DFT results

Formula & Space group & System & Functional & Remark & Result \\
\hline
4H-SiC & P63mc & F on C's site next to vanadium (V, which isn't a vacancy) on Si's site & HSE06 & F_C–V_Si(+4) may not be converged & binding energy (E$_F$ at the VBM, positive = bound) -0.20 eV \\
zincblende Si$_{0.5}$Ge$_{0.5}$ & - & Ge monovacancy next to Sn replacing Ge, ordered alloy & r2SCAN & Sn_Ge–v_Ge(-1) can rearrange into a lower defect; Sn_Ge(0) can rearrange into a lower defect; v_Ge(-1) can rearrange into a lower defect & binding energy ($\mathrm{Sn_{Ge}}^{0}$ + $\mathrm{V_{Ge}}^{-1}$ → ($\mathrm{Sn_{Ge}}$–$\mathrm{V_{Ge}}$)$^{-1}$, positive = bound) 0.42 eV \\
HfSiO4 & I41/amd & P on Si's site next to a vacancy of Hf & HSE06 & the host may rearrange around P_Si–v_Hf(+1); P_Si–v_Hf can rearrange into a lower defect & binding energy ($\mathrm{P_{Si}}^{+1}$ + $\mathrm{V_{Hf}}^{0}$ → ($\mathrm{P_{Si}}$–$\mathrm{V_{Hf}}$)$^{+1}$, positive = bound) 0.56 eV \\
α-Al2O3 & R-3c & N on O's site next to Y on Al's site & r2SCAN & N_O–Y_Al(+4) may not be converged; the host may rearrange around N_O–Y_Al(+4) & binding energy ($\mathrm{N_{O}}^{+3}$ + $\mathrm{Y_{Al}}^{+1}$ → ($\mathrm{N_{O}}$–$\mathrm{Y_{Al}}$)$^{+4}$, positive = bound) 0.59 eV \\
diamond-cubic Ge & Fd-3m & N on Ge's site next to a vacancy of Ge & r2SCAN & - & binding energy ($\mathrm{N_{Ge}}^{+1}$ + $\mathrm{V_{Ge}}^{-1}$ → ($\mathrm{N_{Ge}}$–$\mathrm{V_{Ge}}$)$^{0}$, positive = bound) 1.59 eV; binding energy ($\mathrm{N_{Ge}}^{0}$ + $\mathrm{V_{Ge}}^{-1}$ → ($\mathrm{N_{Ge}}$–$\mathrm{V_{Ge}}$)$^{-1}$, positive = bound) 1.61 eV; binding energy ($\mathrm{N_{Ge}}^{0}$ + $\mathrm{V_{Ge}}^{-2}$ → ($\mathrm{N_{Ge}}$–$\mathrm{V_{Ge}}$)$^{-2}$, positive = bound) 1.59 eV; binding energy ($\mathrm{N_{Ge}}^{-1}$ + $\mathrm{V_{Ge}}^{-2}$ → ($\mathrm{N_{Ge}}$–$\mathrm{V_{Ge}}$)$^{-3}$, positive = bound) 1.36 eV \\
ZnO & - & N replacing O next to Li replacing Zn & HSE06 & Li_Zn probably holds its hole too weakly here & binding energy (E$_F$ at midgap, positive = bound) 0.28 eV; binding energy (E$_F$ at the CBM, positive = bound) -0.86 eV \\
β-Ga$_2$O$_3$ & - & O monovacancy next to Si replacing Ga & PBE0 & Si_Ga–v_O(+3) has rearranged away from the named sites & binding energy ($\mathrm{Si_{Ga}}^{+1}$ + $\mathrm{V_{O}}^{+2}$ → ($\mathrm{Si_{Ga}}$–$\mathrm{V_{O}}$)$^{+3}$, positive = bound) -0.53 eV \\
α-quartz SiO2 & P3221 & P on Si's site next to a vacancy of O & HSE06 & - & binding energy (E$_F$ at midgap, positive = bound) 0.53 eV; binding energy (neutral defects, positive = bound) 1.41 eV \\